Simulation summary

When elpasolite Cs2NaFeCl6 is calculated with BLYP (remark: in its own antiferromagnetic order), the magnetic moment is 0.00 μB/formula unit.
We ran r2SCAN+rVV10 on Ag2HgSnTe2S2 in C2 and found that its magnetic moment is 0.00 μB/formula unit.
We ran PBE+U on Rb2InNiF6 in Fm-3m (remark: another spin order may be lower) and found that its magnetic moment is 1.24 μB/formula unit.
We ran r2SCAN on Cd2V2O7 in Fd-3m and found that its magnetic moment is 0.00 μB/formula unit.
We ran SOGGA on Mo2Ir3Co3 in Amm2 (remark: other calculations of this phase find no net moment) and found that its magnetic moment is 2.01 μB/formula unit.
We ran r2SCAN on PdRuMoO6 in P-1 (remark: the magnetic order is undecided) and found that its magnetic moment is 1.00 μB/formula unit.
We ran r2SCAN on YMn6AlGe5 in P-6m2 and found that its magnetic moment is 0.00 μB/formula unit.
When TeS in P3221 is calculated with r2SCAN, the magnetic moment is 0.00 μB/formula unit.
When RuSb3 in Im-3 is calculated with r2SCAN (remark: the magnetic order is undecided), the magnetic moment is 0.14 μB/formula unit.
We ran r2SCAN on YAlO3 in R-3c and found that its magnetic moment is 0.00 μB/formula unit.
When VTe2 in R3m is calculated with LDA (remark: doubtful: differences from other cells or methods may come from unequal k-meshes, smearings or other settings; other calculations of this phase find no net moment), the magnetic moment is 0.63 μB/formula unit.
When BiNi2BP2O10 in P21/m is calculated with r2SCAN+U, the magnetic moment is 0.00 μB/formula unit.
When Y3HfN4 in Cmmm is calculated with r2SCAN, the magnetic moment is 0.00 μB/formula unit.
We ran r2SCAN on ScFe4Si2 in Pnnm and found that its magnetic moment is 0.00 μB/formula unit.
We ran r2SCAN+rVV10 on MgIrB in P6222 and found that its magnetic moment is 0.00 μB/formula unit.
When La2Cr2B3 in P-1 is calculated with r2SCAN, the magnetic moment is 0.2 μB/formula unit.